Computed values

crystal & space group & theory & remark & result \\
\hline
Zn3SeTe2 & Imm2 & TPSS & - & volume of the conventional unit cell 319.6 Å³; number of atoms in the cell 12; volume per atom 26.64 Å³ \\
Ba8BiAs3I4 & R-3m & r2SCAN+rVV10 & - & volume of the conventional unit cell (hexagonal axes, Z = 3) 2040 Å³ \\
MnRh4 & I4/m & PBEsol & not the ground state & volume of the conventional unit cell (10 atoms) 132.6 Å³; volume per atom 13.26 Å³ \\
LiMgPtAl & P4/nmm & r²SCAN & - & volume of the conventional unit cell 120.6 Å³; number of atoms in the cell 8 \\
FeCo2Ir & P4/mmm & r²SCAN & - & volume of the conventional unit cell (4 atoms) 49.20 Å³ \\
TlHgO & C2/m & r2SCAN+rVV10 & - & volume of the conventional unit cell 276.2 Å³; number of atoms in the cell 12 \\
AgGePH3I2Br & Cc & HSE06 & - & volume of the conventional unit cell 1025 Å³; number of formula units Z 4 \\
vanadium aluminum carbide (V2AlC) & R3m & PET-OMat-S (machine-learned potential) & - & volume of the conventional unit cell (hexagonal axes) 144.4 Å³; number of formula units Z 3 \\